[PET-OMat-S+D3(BJ) (machine-learned potential)] MgVI4 (magnesium vanadium iodide) in No. 166: c44 = 4.07 GPa, VRH Poisson's ratio = 0.271
[DFT (PBEsol)] CsGeO6Br in No. 149: c44 = 13.98 GPa, VRH Poisson's ratio = 0.297, polycrystalline longitudinal elastic wave velocity vl = 4.691 km s⁻¹, polycrystalline transverse sound velocity = 2.521 km s⁻¹, θD^el = 334.4 K
[DFT (PBEsol)] CrAlH6 (chromium aluminum hydride) in No. 148: c44 = 42.11 GPa, largest atomic spin magnetic moment = 2.267 μB, VRH Poisson's ratio = 0.151, polycrystalline longitudinal elastic wave velocity vl = 5.930 km s⁻¹, polycrystalline transverse sound velocity = 3.802 km s⁻¹, θD^el = 629.1 K
[MACE-MPA-0 (machine-learned potential)] ZnSiO3 in No. 161: c44 = 110.1 GPa, VRH Poisson's ratio = 0.264, polycrystalline longitudinal elastic wave velocity vl = 8.535 km s⁻¹, polycrystalline transverse sound velocity = 4.835 km s⁻¹, θD^el = 777.4 K
[MACE-MPA-0 (machine-learned potential)] CdScSbS in R3m, on the lattice of CdInSbS: c44 = 11.24 GPa, VRH Poisson's ratio = 0.382, polycrystalline longitudinal elastic wave velocity vl = 3.159 km s⁻¹, polycrystalline transverse sound velocity = 1.379 km s⁻¹, θD^el = 147.2 K
[PET-OMAD-S (machine-learned potential)] Sc2GaAl2N5 in R3m: c44 = 126.1 GPa, VRH Poisson's ratio = 0.228, polycrystalline longitudinal elastic wave velocity vl = 9.280 km s⁻¹, polycrystalline transverse sound velocity = 5.510 km s⁻¹, θD^el = 852.9 K
[PET-OMAD-S (machine-learned potential)] Ca2MgY in P4mm: c44 = 21.38 GPa, VRH Poisson's ratio = 0.283, polycrystalline longitudinal elastic wave velocity vl = 4.112 km s⁻¹, polycrystalline transverse sound velocity = 2.260 km s⁻¹, θD^el = 233.8 K
[PET-OMat-S (machine-learned potential)] Zr2IrPt3Si4 in P-4m2: c44 = 59.38 GPa, VRH Poisson's ratio = 0.352, polycrystalline longitudinal elastic wave velocity vl = 4.951 km s⁻¹, polycrystalline transverse sound velocity = 2.363 km s⁻¹, θD^el = 312.8 K
[PET-MAD-S 1.6 (machine-learned potential)] Pd6BiTe2 (palladium bismuth telluride) in No. 107: c44 = 25.08 GPa, VRH Poisson's ratio = 0.385, polycrystalline longitudinal elastic wave velocity vl = 3.467 km s⁻¹, polycrystalline transverse sound velocity = 1.500 km s⁻¹, θD^el = 186.8 K
[DFT (PBEsol)] Au3NbTe4 (gold niobium telluride) in No. 215: c44 = 15.83 GPa, VRH Poisson's ratio = 0.261, polycrystalline longitudinal elastic wave velocity vl = 2.562 km s⁻¹, polycrystalline transverse sound velocity = 1.456 km s⁻¹, θD^el = 155.6 K
[SevenNet-0 (machine-learned potential)] intermetallic Y2Hf2Ir3 in No. 166 (remark: doubtful: it relaxed to a cell whose proportions differ from the given one's by over 8%): c44 = 31.40 GPa, VRH Poisson's ratio = 0.361, polycrystalline longitudinal elastic wave velocity vl = 3.065 km s⁻¹, polycrystalline transverse sound velocity = 1.431 km s⁻¹, θD^el = 170.8 K
[MACE-MPA-0 (machine-learned potential)] La4Zn2O (lanthanum zinc oxide) in No. 139: c44 = 19.34 GPa, VRH Poisson's ratio = 0.320, polycrystalline longitudinal elastic wave velocity vl = 3.777 km s⁻¹, polycrystalline transverse sound velocity = 1.945 km s⁻¹, θD^el = 216.5 K